Calculated properties

DFT-PBEsol run on KRhF6 in R-3, at 5 GPa (remark: without LO-TO splitting) finished: highest phonon wavenumber at q = 0 (without LO–TO splitting) = 647 cm⁻¹
DFT-r2SCAN run on ZnGaAlSe4 in I-4 finished: hull distance = 10 meV atom⁻¹, cohesion energy = 3.44 eV/atom, D_calc = 4.72 g/cm^3